Simulation summary

compound  space group  functional  remark  result
olivine-type cadmium orthogermanate  Pnma, No. 62  revTPSS  -  unit cell volume (Z = 4) 391.2 Å³; volume per atom 13.97 Å³
Sc3GaO6  R3  DFT (LDA)  -  unit cell volume (hexagonal axes) 323.6 Å³; number of formula units Z 3
monoclinic Co8Pt3  C2/m, No. 12  DFT (r2SCAN)  -  cell volume V (Z = 2) 268.8 Å³
tetragonal Mg2Ni2In  P4/mbm, No. 127  DFT (r2SCAN)  -  volume of the conventional unit cell 163.9 Å³; number of formula units Z 2
double perovskite Ba2MnMoO6  -  vdW-DF-cx  doubtful  volume of the conventional unit cell (Z = 4) 519.9 Å³
orthorhombic Sc3SeP2  Immm, No. 71  WC  -  volume of the unit cell 224.9 Å³; number of atoms in the cell 12
triclinic C10H12N2O8S2  P-1, No. 2  r2SCAN+D3(BJ)  -  unit cell volume 344.6 Å³; number of formula units Z 1; volume per atom 10.13 Å³
orthorhombic TiZrTa2N4  Pmm2, No. 25  DFT (PBEsol)  -  unit cell volume 84.01 Å³; number of atoms in the cell 8
orthorhombic Li2Cu2O3  Immm, No. 71  DFT (r2SCAN)  -  cell volume 150.6 Å³; number of atoms in the cell 14
orthorhombic K3Cl2Br  Immm, No. 71  WC  -  cell volume 390.6 Å³; number of formula units Z 2; volume per atom 32.55 Å³
FeBSe3  Pmn21  r2SCAN+rVV10  -  cell volume V 375.8 Å³; number of formula units Z 4; volume per atom 18.79 Å³
rhombohedral Na2AgBiBr6  R3, No. 146  r2SCAN+rVV10  -  cell volume (hexagonal axes) 894.9 Å³; number of atoms in the cell 30
monoclinic Au5ZnGa  Cm, No. 8  DFT (r2SCAN)  -  cell volume V 234.9 Å³; number of formula units Z 2; volume per atom 16.78 Å³
cubic Ba2LaSbO6  Fm-3m, No. 225  DFT (r2SCAN)  -  conventional cell volume (40 atoms) 651.2 Å³
Tl2PbSe2  P-3m1  r2SCAN+rVV10  -  volume of the conventional unit cell (5 atoms) 154.9 Å³; volume per atom 30.99 Å³
hexagonal LiCuSb  P6_3mc, No. 186  PET-OMAD-S (machine-learned potential)  -  volume of the unit cell (Z = 2) 104.6 Å³
cubic germanium telluride  -  DFT (PBEsol)  -  unit-cell volume 204.6 Å³; number of atoms in the cell 8; volume per atom 25.58 Å³
indium phosphide  -  WC  -  unit cell volume (Z = 4) 202.6 Å³; volume per atom 25.33 Å³
Ca2Y3ScO8  Cm  MACE-MPA-0 (machine-learned potential)  -  volume of the unit cell (Z = 2) 389.0 Å³; volume per atom 13.89 Å³
ZnHg3Se4  Amm2  DFT (r2SCAN)  -  conventional cell volume 443.4 Å³; number of formula units Z 2; volume per atom 27.72 Å³
Ga2Al3SbAs4  I-4m2  PET-OMat-S (machine-learned potential)  -  conventional cell volume (20 atoms) 498.6 Å³
Sr3O2  Pmmn  DFT (r2SCAN)  -  cell volume (80 atoms) 1915 Å³
hexagonal ZnSnSeTe  P-6m2, No. 187  r2SCAN+D3(BJ)  -  unit-cell volume 275.2 Å³; number of formula units Z 2
orthorhombic CoSbO3  Pbcm, No. 57  r2SCAN+U+rVV10  -  volume of the conventional unit cell (40 atoms) 481.6 Å³; volume per atom 12.04 Å³